DFT results

Formula  Space group  Functional  Result
ZrMoPd6  I41/amd  r2SCAN  unit-cell volume 493.1 Å³; number of atoms in the cell 32
CoLi8O6  #185  PBE  conventional cell volume 287.2 Å³; number of atoms in the cell 30
Ga2GeSe  #115  r2SCAN  volume of the unit cell 95.08 Å³; number of formula units Z 1
BaSn2PAs  P4mm  PBEsol  unit cell volume (Z = 1) 167.0 Å³
Al3In2P2As3  #8  PBE  unit-cell volume 491.1 Å³; number of formula units Z 2
Sc2NiPt2Zn  Ibam  r2SCAN  unit-cell volume 400.1 Å³; number of atoms in the cell 24; volume per atom 16.67 Å³
bct elemental silicon  #139  LDA  volume of the unit cell (8 atoms) 167.4 Å³; volume per atom 20.93 Å³
Sn2Si4C5Ge  P3m1  r2SCAN  unit cell volume (12 atoms) 164.9 Å³
delta-dierbium trisulfide  #11  LAK  volume of the conventional unit cell (30 atoms) 712.8 Å³
In3N2As  I-4m2  PBE  unit cell volume (12 atoms) 238.6 Å³
Ba2SO5  #5  MACE-MPA-0 (machine-learned potential)  volume of the conventional unit cell (16 atoms) 298.2 Å³; volume per atom 18.64 Å³
BaFeSO6  P312  PBEsol  unit cell volume (Z = 1) 111.5 Å³
Ru2TbB2  #139  r2SCAN  unit-cell volume (10 atoms) 147.8 Å³
Al5CoLa  #123  optB88-vdW  unit cell volume 132.8 Å³; number of atoms in the cell 7; volume per atom 18.97 Å³
Sn6Mn  #63  PBEsol  cell volume (28 atoms) 672.0 Å³
YMnO3  P63cm  LAK  cell volume V (Z = 6) 381.9 Å³